DFT results

formula; symmetry; functional; remark; anodic limit vs. Li [V]
LiF; P63/mmc; r2SCAN; the crystal is unstable; 6.30